[PET-MAD-S 1.6+D3(BJ) (machine-learned potential)] tantalum pentoxide in Cmmm, #65: conventional cell volume (14 atoms) = 192.1 Å³
[r2SCAN] KCuU2V2O12 in P2_1/c, #14: conventional cell volume (36 atoms) = 654.5 Å³
[r2SCAN] Rb2FeO3 in Cmcm, #63: conventional cell volume (24 atoms) = 401.0 Å³, volume per atom = 16.71 Å³
[r2SCAN] Ni6CuSn in P-6m2, #187: conventional cell volume = 93.76 Å³, number of atoms in the cell = 8, volume per atom = 11.72 Å³
[MACE-MPA-0 (machine-learned potential)] In3Al4PAs6 in Cm, #8: conventional cell volume = 710.7 Å³, number of formula units Z = 2
[PBE0] SrBrF5 in P2_1/m, #11: conventional cell volume = 274.5 Å³, number of atoms in the cell = 14
[r²SCANh] Bi8Cd16NbSb7O48 in R3, #146: conventional cell volume (hexagonal axes) = 3288 Å³, number of formula units Z = 3
[PBE] D022 niobium trialuminide: conventional cell volume (Z = 2) = 128.1 Å³
[LAK] spinel cadmium chromium selenide: conventional cell volume (56 atoms) = 1323 Å³
[SevenNet-0 (machine-learned potential)] calcium nitride chloride in P-3m1, #164: conventional cell volume = 79.05 Å³, number of formula units Z = 1
[LDA] Ti4CN in I-4m2: conventional cell volume (12 atoms) = 148.5 Å³, volume per atom = 12.37 Å³
[MACE-MPA-0 (machine-learned potential)] Pb3Sn2ZnTe6 in C2/m, #12: conventional cell volume (24 atoms) = 787.3 Å³, volume per atom = 32.80 Å³
[RPBE] TiMoN in I-4m2, #119: conventional cell volume = 146.9 Å³, number of atoms in the cell = 12
[r2SCAN] Sc5MgB4N4 in R-3m: conventional cell volume (hexagonal axes) = 454.9 Å³, number of atoms in the cell = 42
[r2SCAN] Ca2RhIn3 in P6_3/mmc, #194: conventional cell volume (Z = 2) = 279.6 Å³, volume per atom = 23.30 Å³
[r2SCAN] Ti2TaIn in P4/mmm, #123: conventional cell volume = 73.05 Å³, number of formula units Z = 1
[MACE-MPA-0 (machine-learned potential)] Pb6SnSe7 in I4/mmm, #139: conventional cell volume = 836.0 Å³, number of formula units Z = 2
[PBE] chalcopyrite CdGeP2 in I-42d: conventional cell volume = 369.4 Å³, number of atoms in the cell = 16
[PBEsol] Ga4Sn2TeS in I-4: conventional cell volume = 433.2 Å³, number of formula units Z = 2, volume per atom = 27.08 Å³
[SevenNet-0 (machine-learned potential)] CeIrGa3 in I4mm, #107 (remark: doubtful: it relaxed to a cell whose proportions differ from the given one's by over 8%): conventional cell volume = 196.6 Å³, number of formula units Z = 2, volume per atom = 19.66 Å³
[r²SCAN+rVV10] C22H28N2O4 in P-1: conventional cell volume (Z = 1) = 469.8 Å³
[HSE06] Pt2Ag in P-3m1, #164: conventional cell volume (Z = 1) = 47.15 Å³
[MACE-MPA-0 (machine-learned potential)] Sc2InN3 in P-3m1, #164: conventional cell volume = 72.02 Å³, number of formula units Z = 1
[PBE0] Yb3ZrF10 in Cmcm: conventional cell volume (Z = 4) = 737.0 Å³, volume per atom = 13.16 Å³
[PET-OMat-S (machine-learned potential)] Li4SrSb2 in R-3m, #166: conventional cell volume (hexagonal axes) = 490.3 Å³, number of formula units Z = 3
[r2SCAN] Lu2RuO6 in I4/mmm, #139: conventional cell volume = 223.6 Å³, number of formula units Z = 2
[r2SCAN] thallium(III) oxide in R-3m, #166: conventional cell volume (hexagonal axes, Z = 3) = 221.8 Å³
[r2SCAN] rhombohedral Ni3Se2 in R32: conventional cell volume (hexagonal axes, Z = 3) = 222.9 Å³
[MS1] In4N3P in P3m1, #156: conventional cell volume = 144.3 Å³, number of atoms in the cell = 8
[r2SCAN] Ti2GaB6 in R-3m: conventional cell volume (hexagonal axes, Z = 3) = 235.5 Å³
[PBEsol] KMgSb in P4/nmm, #129: conventional cell volume = 187.8 Å³, number of formula units Z = 2
[r²SCAN+rVV10] Y6BiP2Se3 in C2/m, #12: conventional cell volume (24 atoms) = 591.6 Å³